crystal & space group & functional & result \\
\hline
ordered Rh$_2$Al$_{0.5}$Ga$_{0.5}$Si$_2$ & C2/m, monoclinic & DFT (PBEsol) & unit cell volume (20 atoms) 288.2 Å³ \\
zinc-blende InP & - & DFT (PBEsol) & unit cell volume (Z = 4) 203.2 Å³ \\